## SrC4O4 (strontium squarate) in No. 140, wavelength: 213, thickness: 1200, diameter: 40, bias: 3, gap: HSE06, bands: semilocal
a photodiode's simulation (drift-diffusion, with HSE06's gap and AMSET on r2SCAN's bands) results
saturation current density: 37.7 A/cm²